Simulation summary

C6H8N4O4 (No. 9); r2SCAN+rVV10; minimum H–N interatomic distance: 1.02 angstrom; minimum C–H interatomic distance: 1.08 angstrom; minimum C–O interatomic distance: 1.23 angstrom; minimum O–N interatomic distance: 1.25 angstrom; C–C nearest-neighbor distance: 1.38 angstrom
GePt8Ti2 (No. 71); r2SCAN meta-GGA; reflectance at 450 nm: 60 %; reflectance at 550 nm: 61 %; reflectance at 633 nm: 57 %; reflectance at 650 nm: 57 %
O4PdTe (No. 14); r2SCAN meta-GGA; absolute value of the spin moment μS at the Pd site (SOC included): 1.17 Bohr magnetons
Cs4Ge8O20U (No. 14); r2SCAN+U; saturation magnetic polarisation Js: 0.041 T